Computed values

[r2SCAN] Ca₅Ta₄O₁₅ (space group P-3c1): highest lattice vibrational frequency = 881 cm⁻¹, phonon band center = 345 cm⁻¹, Debye temperature θ_D from the average phonon frequency = 662 K, width of the largest phonon bandgap = 24 cm⁻¹, zero-point vibrational energy = 64.2 meV atom⁻¹, constant-volume specific heat (Cv, 298 K) = 0.400 kJ/(kg K)